compound & symmetry & case & theory & remark & result \\
\hline
Mg$_4$RhPt$_3$ & I4/mmm & - & r2SCAN meta-GGA & - & Drude plasma energy ħΩ_p 5.71 eV; root-mean-square Fermi velocity 9.77 ×10⁵ m/s; interconnect figure of merit ρλ 16.5 ×10⁻¹⁶ Ω m²; smallest intraband plasma frequency 5.68 eV; maximum plasma frequency 5.77 eV; resistivity × MFP along the best axis 15.5 ×10⁻¹⁶ Ω m² \\
MgZn$_2$As$_2$(01$\bar{1}$1) surface & P$\bar{3}$m1 & - & r2SCAN+rVV10 & - & surface energy per unit area 0.81 J/m^2 \\
interface of LaLu$_{0.75}$Al$_{0.25}$O$_3$ with Ba$_{0.5}$Ca$_{0.5}$Zr$_{0.25}$Sn$_{0.75}$O$_3$ grown on Ba$_{0.5}$Ca$_{0.5}$Zr$_{0.25}$Sn$_{0.75}$O$_3$(001) & - & - & a dielectric-dependent hybrid + spin-orbit coupling & - & E$_v$(LaLu0.75Al0.25O3) - E$_v$(Ba0.5Ca0.5Zr0.25Sn0.75O3) 1.189 eV; calculated energy gap of LaLu0.75Al0.25O3 6.383 eV; calculated energy gap of Ba$_{0.5}$Ca$_{0.5}$Zr$_{0.25}$Sn$_{0.75}$O$_3$ 5.116 eV \\
C$_{14}$H$_{14}$CdN$_4$S$_2$ & P2$_1$/c & - & r2SCAN+rVV10 & - & m$_n$* at 6° to the bc-plane normal 1.7 m₀; effective mass m$_n$* for electrons 6° away from the c axis 9.8 m₀; conduction-band effective mass along b 13 m₀ \\
K$_2$SnO$_2$ & P2$_1$2$_1$2$_1$ & - & r2SCAN shifted to the HSE06 gap & - & E$_{onset}$ (direct absorption, α = 1/μm) 3.17 eV; calculated offset of the absorption onset above the band gap 0.00 eV; E$_{onset}$ (direct absorption, α = 10/μm) 3.44 eV; direct-transition absorption coefficient α(589 nm) 0.00 per μm; ideal solar cell efficiency for a 0.5 μm thick absorber with direct absorption only 2.9 % \\
LaRhZn4 & F-43m & - & HSE06 hybrid DFT & - & calculated band gap 0.54 eV \\
SrIrO$_3$ & Imma & - & r2SCAN meta-GGA & - & average DOS within approximately ±0.2 eV of the Fermi level 0.744 states/eV per atom \\
V$_4$C$_3$ & C2/m & - & DFT (PBEsol) & - & min. optical phonon freq. at Γ (imag. as negative) 229.3 cm-1; electron-phonon coupling constant λ 0.338; electron mean free path at 300 K 5.581 nm \\
half-Heusler ScNiSb & F-43m & - & r2SCAN+rVV10 & - & incompressibility 116 GPa \\
CuHg2InS4 & Pmn21 & Mg on Cu's site & HSE06 hybrid DFT & - & transition level ε(+1/0) measured from the VBM 0.72 eV; transition level ε(+1/0) measured down from the CBM 0.00 eV \\
DyPdZn & P$\bar{6}$2m & - & r2SCAN meta-GGA & - & C$_{abs}$/V of a small sphere in water (400–700 nm) 22 μm²/μm³; C$_{abs}$/V of a small sphere in water (700–1350 nm) 5.2 μm²/μm³ \\
FeTi$_4$S$_8$(11$\bar{1}$) surface & C2/m & terminated by 2 S, with 2 Ti beneath & r2SCAN meta-GGA & - & surface energy per unit area 0.41 J/m^2 \\
CuNi(SO4)2 & P21/c & - & r2SCAN+U shifted to the HSE06 gap & - & refractive index along a* (λ = 589 nm) 1.71; refractive index n$_b$ at 589 nm 1.75; refractive index along the c axis at 589 nm 1.81 \\
wurtzite aluminum nitride & - & absolute temperature 300 K & r2SCAN meta-GGA & - & heat-carrier mean free path (median) 270 nm; v$_{median}$ of heat-carrying phonons 6.1 km/s; median relaxation time of heat-carrying phonons 38 ps \\
YZn$_{0.767}$Mg$_{0.233}$ & Pm$\bar{3}$m & substitutionally disordered alloy & r2SCAN meta-GGA & - & V/N 23.7 Å3/atom \\
CaAlCl$_5$ & C2/c & - & r2SCAN+rVV10 & - & distance to the convex hull 55 meV/atom; cohesive energy of the solid 4.00 eV/atom; mass density 2.00 g cm⁻³ \\
BaHfSi3O9 & P-6c2 & holes & HSE06 + spin-orbit coupling & - & peak relaxation-time-normalized power factor at 300 K 12 ×10¹⁰ W/(m K² s); peak relaxation-time-normalized power factor at 600 K 24 ×10¹⁰ W/(m K² s); peak relaxation-time-normalized power factor at 900 K 28 ×10¹⁰ W/(m K² s) \\
CsCd$_2$ScBr$_8$ & C2/m & - & r2SCAN+rVV10 shifted to the HSE06 gap & - & long-wavelength refractive index 1.87; high-frequency relative permittivity 3.51; 589 nm refractive index 1.93; Δn(λ → ∞) 0.049; birefringence (λ = 589 nm) 0.050; V-number 22 \\
Ba$_4$Zn$_3$Bi$_8$ & P$\bar{4}$m2 & - & r2SCAN+rVV10 & - & CIE 1976 lightness 65; CIELAB a* 2; CIE b* -12; colour coordinate C* (CIELAB) 12 \\
InP$_2$S$_6$ & R3 & absolute temperature 300 K & r2SCAN+rVV10 & - & 100 × F$_{cubic}$/F$_{harmonic}$ at classical thermal displacements 19; Γ$_{4ph}$ as a percentage of Γ$_{total}$ for heat-carrying phonons 7; coherence contribution to lattice thermal conductivity in percent 3 \\
Zn$_2$NI & Pnma & - & r2SCAN shifted to the HSE06 gap & - & E$_{onset}$ (direct absorption, α = 1/μm) 3.18 eV; calculated offset of the absorption onset above the band gap 0.25 eV; E$_{onset}$ (direct absorption, α = 10/μm) 4.17 eV; direct-transition absorption coefficient α(589 nm) 0.00 per μm; ideal solar cell efficiency for a 0.5 μm thick absorber with direct absorption only 3.1 % \\
Ni$_2$AuZn$_3$ & P4/mmm & - & HSE06 hybrid DFT & without LO-TO splitting & highest phonon wavenumber at q = 0 (without LO–TO splitting) 240 cm-1 \\
TaNi5 & P2/m & - & r2SCAN meta-GGA & - & V/N 11.5 Å3/atom \\
LiGaPaCl6 & P-31c & - & r2SCAN+rVV10 & - & nearest-neighbour bond length d(Li–Cl) 2.58 Å; nearest-neighbour bond length d(Pa–Cl) 2.65 Å; nearest-neighbour bond length d(Ga–Cl) 2.96 Å \\